crystal	space group	method	magnetic moment [μB per formula unit]
EuTe	Fm-3m	DFT (PBEsol)	6.97